1. Ta3N5 (Cmcm, no. 63), Si_Ta defect, site 8f at 0 0.13 0.56, in equilibrium with the phases into which the crystal would decompose: r2SCAN with HSE06 band edges (remark: further charges may be stable) formation energy (charge +1, Fermi level at VBM) 2.39 eV, formation energy (charge -1, Fermi level at VBM) 3.94 eV
2. C32H22F10N2O6 (P-1, no. 2), V_H defect, site 2i at 0.26 0.74 0.36, in equilibrium with the phases into which the crystal would decompose: r2SCAN+rVV10 with HSE06 band edges (remark: further charges may be stable) formation energy (charge +1, Fermi level at VBM) 0.62 eV, formation energy (charge 0, Fermi level at VBM) 1.01 eV
3. Ca3Ga2N4 (C2/c, no. 15), Li_Ca defect, site 4e at 0 0.1 0.25, in the growth that favours it most: r2SCAN with HSE06 band edges formation energy (charge +1, Fermi level at VBM) 2.56 eV, formation energy (charge 0, Fermi level at VBM) 2.15 eV, formation energy (charge -1, Fermi level at VBM) 2.17 eV
4. SrSc2S4 (Pnma, no. 62), S_i defect, in the growth that favours it most: r2SCAN with HSE06 band edges (remark: further charges may be stable) formation energy (charge 0, Fermi level at VBM) 1.45 eV, formation energy (charge -1, Fermi level at VBM) 3.73 eV, formation energy (charge -2, Fermi level at VBM) 5.57 eV
5. CuAl3P2Se2 (P-4m2), Tb on Cu's site, in the growth that favours it most: r2SCAN with HSE06 band edges (remark: further charges may be stable) formation energy (charge +2, Fermi level at VBM) 0.85 eV
6. Al5As3S3 (Pmm2, no. 25), F_S defect, site 1b at 0 0.5 0.81, in the growth that favours it most: r2SCAN with HSE06 band edges (remark: further charges may be stable) formation energy (charge +1, Fermi level at VBM) -0.63 eV, formation energy (charge -1, Fermi level at VBM) 3.46 eV
7. Sr2P6O17 (P21, no. 4), H_i defect, in the growth that favours it most: r2SCAN with HSE06 band edges formation energy (charge +1, Fermi level at VBM) -2.41 eV, formation energy (charge -1, Fermi level at VBM) 5.51 eV
8. Sr3P4 (Fdd2, no. 43), Ge_P defect, site 16b at 0.08 0.5 1.0, in the growth that favours it most: r2SCAN+rVV10 with HSE06 band edges formation energy (charge +1, Fermi level at VBM) 0.66 eV, formation energy (charge 0, Fermi level at VBM) 0.99 eV, formation energy (charge -1, Fermi level at VBM) 1.78 eV
9. La2Zr2O7 (Fd-3m, no. 227), O_i defect, in the growth that favours it most: r2SCAN with HSE06 band edges formation energy (charge +2, Fermi level at VBM) 2.68 eV, formation energy (charge +1, Fermi level at VBM) 2.46 eV, formation energy (charge 0, Fermi level at VBM) 2.41 eV, formation energy (charge -2, Fermi level at VBM) 4.89 eV
10. sillenite Bi12GeO20, Pb_Bi defect, in the growth that favours it most: r2SCAN with HSE06 band edges (remark: further charges may be stable) formation energy (charge 0, Fermi level at VBM) 1.18 eV, formation energy (charge -1, Fermi level at VBM) 2.07 eV
11. Ga3AlN4 (Pm, no. 6), Si_Ga defect, site 1b at 0.0 0.5 0.5, in the growth that favours it most: r2SCAN with HSE06 band edges formation energy (charge +1, Fermi level at VBM) -2.40 eV, formation energy (charge 0, Fermi level at VBM) 1.28 eV
12. Cu2InAlSe4 (I-42m), interstitial H, in the growth that favours it most: r2SCAN with HSE06 band edges formation energy (charge +1, Fermi level at VBM) 1.08 eV, formation energy (charge -1, Fermi level at VBM) 2.83 eV
13. RuMo2Se4 (P-1, no. 2), Br_Se defect, site 2i at 0.28 0.79 0.78, in the growth that favours it most: r2SCAN with HSE06 band edges formation energy (charge +1, Fermi level at VBM) -0.03 eV, formation energy (charge 0, Fermi level at VBM) 0.85 eV
14. MgGeTe2 (R-3m), N on Te's site, in the growth that favours it most: r2SCAN+rVV10 with HSE06 band edges formation energy (charge 0, Fermi level at VBM) 2.24 eV, formation energy (charge -1, Fermi level at VBM) 2.24 eV
15. Ba3InSe4Br (I4/mcm, no. 140), V_Br defect, in the growth that favours it most: r2SCAN+rVV10 with HSE06 band edges formation energy (charge +1, Fermi level at VBM) -0.91 eV, formation energy (charge 0, Fermi level at VBM) 1.72 eV, formation energy (charge -1, Fermi level at VBM) 2.99 eV
16. Cu2HgO4 (I41/a, no. 88), V_Hg defect, in equilibrium with the phases into which the crystal would decompose: r2SCAN with HSE06 band edges (remark: further charges may be stable) formation energy (charge +2, Fermi level at VBM) 3.15 eV, formation energy (charge +1, Fermi level at VBM) 3.66 eV, formation energy (charge 0, Fermi level at VBM) 3.62 eV, formation energy (charge -1, Fermi level at VBM) 4.88 eV, formation energy (charge -2, Fermi level at VBM) 5.17 eV
17. ZB InP, Ni_In defect, in the growth that favours it most: r2SCAN+rVV10 with HSE06 band edges formation energy (charge 0, Fermi level at VBM) 2.05 eV, formation energy (charge -1, Fermi level at VBM) 2.60 eV, formation energy (charge -2, Fermi level at VBM) 4.04 eV, formation energy (charge -3, Fermi level at VBM) 6.00 eV
18. Rb2TbScTe4 (P2/m, no. 10), Tb_Sc defect, in the growth that favours it most: r2SCAN+rVV10 with HSE06 band edges formation energy (charge 0, Fermi level at VBM) 0.01 eV
19. SrZn2As2 (P-3m1, no. 164), H_i defect, in the growth that favours it most: r2SCAN with HSE06 band edges formation energy (charge +1, Fermi level at VBM) 1.30 eV, formation energy (charge 0, Fermi level at VBM) 2.06 eV, formation energy (charge -1, Fermi level at VBM) 2.13 eV
20. Cu2CdGeTeS3 (Cm, no. 8), Sb_Ge defect, in the growth that favours it most: r2SCAN with HSE06 band edges formation energy (charge +1, Fermi level at VBM) 0.77 eV, formation energy (charge 0, Fermi level at VBM) 1.46 eV, formation energy (charge -1, Fermi level at VBM) 2.49 eV
21. AgCuGeSe3 (Cc, no. 9), Cu_Ag defect, in the growth that favours it most: r2SCAN with HSE06 band edges formation energy (charge 0, Fermi level at VBM) 0.07 eV
22. Sc2S3 (Fddd, no. 70), H_i defect, in the growth that favours it most: r2SCAN with HSE06 band edges (remark: further charges may be stable) formation energy (charge +1, Fermi level at VBM) -0.10 eV, formation energy (charge -1, Fermi level at VBM) 3.75 eV
23. MgIn2SnAs4 (I-42m, no. 121), Sb_Sn defect, in the growth that favours it most: r2SCAN+rVV10 with HSE06 band edges formation energy (charge +1, Fermi level at VBM) 0.08 eV, formation energy (charge 0, Fermi level at VBM) 0.99 eV
24. SrTiSiO5 (C2/c), P on Si's site, in the growth that favours it most: r2SCAN with HSE06 band edges (remark: further charges may be stable) formation energy (charge +1, Fermi level at VBM) -3.37 eV